With r2SCAN, we obtain for ZnNi₄Zr (space group F4̄3m) a constant-volume heat capacity (Cv, 50 K) of 34.8 J/(mol K), a constant-volume heat capacity (Cv, 100 K) of 87.0 J/(mol K), a constant-volume heat capacity (Cv, 200 K) of 127.2 J/(mol K), a constant-volume heat capacity (Cv, 298 K) of 138.6 J/(mol K), a constant-volume heat capacity (Cv, 600 K) of 147.0 J/(mol K) and a constant-volume heat capacity (Cv, 1000 K) of 148.8 J/(mol K).
Calculations on AgNiPd₆ (space group P4/mmm) (uniaxial strain ε = +0.5% along [001]) with PBEsol+DMFT yield an electronic specific heat coefficient Cel/T of 25.824 mJ/(mol K²).
With r2SCAN, we obtain for PtRhLa₃ (space group P2₁/m) an E_above_hull of 39 meV per atom, a cohesive energy of 5.43 eV per atom, a DOS at EF of 0.76 per eV per atom, a bare Sommerfeld coefficient of 9.00 mJ/(mol K²), a mass density of 8.06 g/cm³ and a SOC-corrected formation energy of -0.827 eV per atom.
Calculations on CaBaSi (space group Pnma) with r2SCAN yield a constant-volume heat capacity (Cv, 50 K) of 29.4 J/(mol K), a constant-volume heat capacity (Cv, 100 K) of 53.7 J/(mol K), a constant-volume heat capacity (Cv, 200 K) of 68.1 J/(mol K), a constant-volume heat capacity (Cv, 298 K) of 71.7 J/(mol K), a constant-volume heat capacity (Cv, 600 K) of 74.1 J/(mol K) and a constant-volume heat capacity (Cv, 1000 K) of 74.4 J/(mol K).
With r2SCAN, we obtain for LaRu2Sb2 (space group P4/nmm) an E_above_hull of 93 meV per atom, a cohesive energy of 4.93 eV per atom, a DOS at EF of 0.60 per eV per atom, a bare Sommerfeld coefficient of 7.05 mJ/(mol K²), a mass density of 8.97 g/cm³ and a SOC-corrected formation energy of -0.603 eV per atom.
With r2SCAN, we obtain for Hf6CuIn2 (space group P-62m) an E_above_hull of 27 meV per atom, a cohesive energy of 5.39 eV per atom, a DOS at EF of 0.71 per eV per atom, a bare Sommerfeld coefficient of 15.03 mJ/(mol K²), a mass density of 12.01 g/cm³ and a SOC-corrected formation energy of -0.182 eV per atom.
With r2SCAN+rVV10, we obtain for amorphous phosphorus-tellurium-selenium (10 at.% P, 30 at.% Te and 60 at.% Se) (remark: a learned potential made the glass) a vibrational entropy S_vib at 300 K of 5.39 k_B per atom and a ZPE of 24.6 meV per atom.
Calculations on Zn₃Pd₄CaSr₂ (space group P4̄m2) with r2SCAN yield an E_above_hull of 55 meV per atom, a cohesive energy of 3.23 eV per atom, a DOS at EF of 0.41 per eV per atom, a bare Sommerfeld coefficient of 9.7 mJ/(mol K²) and a mass density of 6.54 g/cm³.